Simulation summary

SrZn13 [Fm-3c] by r²SCAN → free-carrier plasma frequency 3.62 eV, rms electron group velocity at EF 7.06 ×10⁵ m/s, λ × ρ0 29.3 ×10⁻¹⁶ Ω m²
Zr4Ir2N [Fd-3m, cubic] by r²SCAN → free-carrier plasma frequency 2.15 eV, rms electron group velocity at EF 2.09 ×10⁵ m/s, λ × ρ0 23.9 ×10⁻¹⁶ Ω m²
GdOsRhSi2 [I-4m2, tetragonal] by r²SCAN → free-carrier plasma frequency 4.27 eV, rms electron group velocity at EF 6.08 ×10⁵ m/s, λ × ρ0 17.2 ×10⁻¹⁶ Ω m², minimum plasma frequency 3.73 eV, maximum plasma energy ħω_p 5.17 eV, ρλ product along the best axis 11.7 ×10⁻¹⁶ Ω m²
Ba4TeI4 [C2/m] by r²SCAN+rVV10 → free-carrier plasma frequency 2.37 eV, rms electron group velocity at EF 4.60 ×10⁵ m/s, λ × ρ0 42.8 ×10⁻¹⁶ Ω m², minimum plasma frequency 1.54 eV, maximum plasma energy ħω_p 2.90 eV, ρλ product along the best axis 28.9 ×10⁻¹⁶ Ω m²
Sr3YIn4 [P4/mmm] by r²SCAN → free-carrier plasma frequency 4.35 eV, rms electron group velocity at EF 6.42 ×10⁵ m/s, λ × ρ0 18.1 ×10⁻¹⁶ Ω m², minimum plasma frequency 3.67 eV, maximum plasma energy ħω_p 4.66 eV, ρλ product along the best axis 16.2 ×10⁻¹⁶ Ω m²
Ni7Si8 [P2/m, monoclinic] by r²SCAN → free-carrier plasma frequency 4.25 eV, rms electron group velocity at EF 5.27 ×10⁵ m/s, λ × ρ0 15.3 ×10⁻¹⁶ Ω m², minimum plasma frequency 2.35 eV, maximum plasma energy ħω_p 5.79 eV, ρλ product along the best axis 8.83 ×10⁻¹⁶ Ω m²
NiZnSb2 [P-3m1, trigonal] by r²SCAN → free-carrier plasma frequency 4.92 eV, rms electron group velocity at EF 6.93 ×10⁵ m/s, λ × ρ0 15.1 ×10⁻¹⁶ Ω m², minimum plasma frequency 4.49 eV, maximum plasma energy ħω_p 5.12 eV, ρλ product along the best axis 14.6 ×10⁻¹⁶ Ω m²
Zr3Au4 [I4/mmm, tetragonal] by r²SCAN → free-carrier plasma frequency 3.47 eV, rms electron group velocity at EF 4.66 ×10⁵ m/s, λ × ρ0 19.8 ×10⁻¹⁶ Ω m², minimum plasma frequency 1.76 eV, maximum plasma energy ħω_p 4.06 eV, ρλ product along the best axis 14.3 ×10⁻¹⁶ Ω m²
Sc2Fe2C3 [C2/m, monoclinic] by r²SCAN → free-carrier plasma frequency 1.38 eV, rms electron group velocity at EF 1.93 ×10⁵ m/s, λ × ρ0 53.9 ×10⁻¹⁶ Ω m², minimum plasma frequency 1.13 eV, maximum plasma energy ħω_p 1.51 eV, ρλ product along the best axis 44.4 ×10⁻¹⁶ Ω m²
YSc2RhPd2Sn3 [Amm2, orthorhombic] by r²SCAN → free-carrier plasma frequency 2.90 eV, rms electron group velocity at EF 4.25 ×10⁵ m/s, λ × ρ0 26.3 ×10⁻¹⁶ Ω m², minimum plasma frequency 1.30 eV, maximum plasma energy ħω_p 4.66 eV, ρλ product along the best axis 11.0 ×10⁻¹⁶ Ω m²
La6Zn5Sn [Cmmm, orthorhombic] by r²SCAN → free-carrier plasma frequency 2.54 eV, rms electron group velocity at EF 2.46 ×10⁵ m/s, λ × ρ0 22.5 ×10⁻¹⁶ Ω m², minimum plasma frequency 2.43 eV, maximum plasma energy ħω_p 2.60 eV, ρλ product along the best axis 20.2 ×10⁻¹⁶ Ω m²
ScPdIn2 [I4/mmm, tetragonal] by r²SCAN → free-carrier plasma frequency 4.65 eV, rms electron group velocity at EF 5.22 ×10⁵ m/s, λ × ρ0 12.8 ×10⁻¹⁶ Ω m², minimum plasma frequency 4.57 eV, maximum plasma energy ħω_p 4.79 eV, ρλ product along the best axis 12.8 ×10⁻¹⁶ Ω m²
Ba8AgAu2 [C2/m, monoclinic] by r²SCAN → free-carrier plasma frequency 1.57 eV, rms electron group velocity at EF 2.10 ×10⁵ m/s, λ × ρ0 44.3 ×10⁻¹⁶ Ω m², minimum plasma frequency 1.13 eV, maximum plasma energy ħω_p 2.15 eV, ρλ product along the best axis 24.9 ×10⁻¹⁶ Ω m²
Sc3MnGa3Ge2 [P-62m, hexagonal] by r²SCAN → free-carrier plasma frequency 1.90 eV, rms electron group velocity at EF 2.01 ×10⁵ m/s, λ × ρ0 31.1 ×10⁻¹⁶ Ω m², minimum plasma frequency 1.71 eV, maximum plasma energy ħω_p 2.22 eV, ρλ product along the best axis 23.8 ×10⁻¹⁶ Ω m²
Ba6Rh2PdAg [R3, rhombohedral] by r²SCAN → free-carrier plasma frequency 2.19 eV, rms electron group velocity at EF 3.25 ×10⁵ m/s, λ × ρ0 35.3 ×10⁻¹⁶ Ω m², minimum plasma frequency 1.91 eV, maximum plasma energy ħω_p 2.66 eV, ρλ product along the best axis 25.5 ×10⁻¹⁶ Ω m²
Sc4Ag3In2 [C2/m, monoclinic] by r²SCAN → free-carrier plasma frequency 2.68 eV, rms electron group velocity at EF 3.21 ×10⁵ m/s, λ × ρ0 23.5 ×10⁻¹⁶ Ω m², minimum plasma frequency 2.40 eV, maximum plasma energy ħω_p 2.89 eV, ρλ product along the best axis 21.3 ×10⁻¹⁶ Ω m²
Y5Sn11 [Immm] by r²SCAN → free-carrier plasma frequency 4.09 eV, rms electron group velocity at EF 6.73 ×10⁵ m/s, λ × ρ0 21.7 ×10⁻¹⁶ Ω m², minimum plasma frequency 2.50 eV, maximum plasma energy ħω_p 5.01 eV, ρλ product along the best axis 15.1 ×10⁻¹⁶ Ω m²
Sc3Rh2IrSn3 [P-62m] by r²SCAN → free-carrier plasma frequency 3.30 eV, rms electron group velocity at EF 3.68 ×10⁵ m/s, λ × ρ0 18.1 ×10⁻¹⁶ Ω m², minimum plasma frequency 3.10 eV, maximum plasma energy ħω_p 3.67 eV, ρλ product along the best axis 15.7 ×10⁻¹⁶ Ω m²
Sc2CuGa [Fm-3m] by r²SCAN → free-carrier plasma frequency 3.56 eV, rms electron group velocity at EF 4.14 ×10⁵ m/s, λ × ρ0 16.6 ×10⁻¹⁶ Ω m²
BaSnTe2F [P4/nmm, tetragonal] by r²SCAN+rVV10 → free-carrier plasma frequency 2.41 eV, rms electron group velocity at EF 4.18 ×10⁵ m/s, λ × ρ0 40.0 ×10⁻¹⁶ Ω m², minimum plasma frequency 0.17 eV, maximum plasma energy ħω_p 2.94 eV, ρλ product along the best axis 26.7 ×10⁻¹⁶ Ω m²
YRu2RhB2 [Cmmm, orthorhombic] by r²SCAN → free-carrier plasma frequency 4.22 eV, rms electron group velocity at EF 4.15 ×10⁵ m/s, λ × ρ0 12.4 ×10⁻¹⁶ Ω m², minimum plasma frequency 3.44 eV, maximum plasma energy ħω_p 5.34 eV, ρλ product along the best axis 8.24 ×10⁻¹⁶ Ω m²
Ta5Mo4Ir [P4/mmm, tetragonal] by r²SCAN → free-carrier plasma frequency 4.90 eV, rms electron group velocity at EF 5.46 ×10⁵ m/s, λ × ρ0 12.2 ×10⁻¹⁶ Ω m², minimum plasma frequency 4.03 eV, maximum plasma energy ħω_p 5.28 eV, ρλ product along the best axis 10.5 ×10⁻¹⁶ Ω m²
ZrRuRhZn [Pmmm] by r²SCAN → free-carrier plasma frequency 4.61 eV, rms electron group velocity at EF 4.99 ×10⁵ m/s, λ × ρ0 12.8 ×10⁻¹⁶ Ω m², minimum plasma frequency 4.26 eV, maximum plasma energy ħω_p 4.90 eV, ρλ product along the best axis 11.0 ×10⁻¹⁶ Ω m²
Ag2Au4In [I4/mmm, tetragonal] by r²SCAN → free-carrier plasma frequency 7.15 eV, rms electron group velocity at EF 11.4 ×10⁵ m/s, λ × ρ0 11.9 ×10⁻¹⁶ Ω m², minimum plasma frequency 7.04 eV, maximum plasma energy ħω_p 7.20 eV, ρλ product along the best axis 11.8 ×10⁻¹⁶ Ω m²
Ca2PdBi2 [C2/m, monoclinic] by r²SCAN+rVV10 → free-carrier plasma frequency 2.96 eV, rms electron group velocity at EF 4.96 ×10⁵ m/s, λ × ρ0 29.7 ×10⁻¹⁶ Ω m², minimum plasma frequency 1.99 eV, maximum plasma energy ħω_p 3.38 eV, ρλ product along the best axis 22.2 ×10⁻¹⁶ Ω m²
Ca2In3Ga [P3m1, trigonal] by r²SCAN → free-carrier plasma frequency 1.97 eV, rms electron group velocity at EF 5.39 ×10⁵ m/s, λ × ρ0 72.6 ×10⁻¹⁶ Ω m², minimum plasma frequency 1.39 eV, maximum plasma energy ħω_p 2.20 eV, ρλ product along the best axis 58.4 ×10⁻¹⁶ Ω m²
MgZrNiZn [F-43m, cubic] by r²SCAN → free-carrier plasma frequency 3.33 eV, rms electron group velocity at EF 3.71 ×10⁵ m/s, λ × ρ0 18.1 ×10⁻¹⁶ Ω m²
Y2GaSi [Amm2] by r²SCAN → free-carrier plasma frequency 2.50 eV, rms electron group velocity at EF 4.22 ×10⁵ m/s, λ × ρ0 35.3 ×10⁻¹⁶ Ω m², minimum plasma frequency 0.96 eV, maximum plasma energy ħω_p 4.02 eV, ρλ product along the best axis 14.1 ×10⁻¹⁶ Ω m²
ZrPd12Sn3 [P4/mmm] by r²SCAN → free-carrier plasma frequency 2.58 eV, rms electron group velocity at EF 4.16 ×10⁵ m/s, λ × ρ0 32.0 ×10⁻¹⁶ Ω m², minimum plasma frequency 2.16 eV, maximum plasma energy ħω_p 2.77 eV, ρλ product along the best axis 28.3 ×10⁻¹⁶ Ω m²
HfNi12Ga3 [P4/mmm] by r²SCAN → free-carrier plasma frequency 2.68 eV, rms electron group velocity at EF 2.38 ×10⁵ m/s, λ × ρ0 20.5 ×10⁻¹⁶ Ω m², minimum plasma frequency 2.09 eV, maximum plasma energy ħω_p 2.93 eV, ρλ product along the best axis 16.9 ×10⁻¹⁶ Ω m²
UCo6Ge6 [P6/mmm, hexagonal] by r²SCAN → free-carrier plasma frequency 2.98 eV, rms electron group velocity at EF 3.24 ×10⁵ m/s, λ × ρ0 19.9 ×10⁻¹⁶ Ω m², minimum plasma frequency 1.80 eV, maximum plasma energy ħω_p 4.48 eV, ρλ product along the best axis 9.67 ×10⁻¹⁶ Ω m²
La4Sn2N [I4/mmm, tetragonal] by r²SCAN → free-carrier plasma frequency 2.22 eV, rms electron group velocity at EF 2.98 ×10⁵ m/s, λ × ρ0 31.9 ×10⁻¹⁶ Ω m², minimum plasma frequency 2.20 eV, maximum plasma energy ħω_p 2.23 eV, ρλ product along the best axis 30.3 ×10⁻¹⁶ Ω m²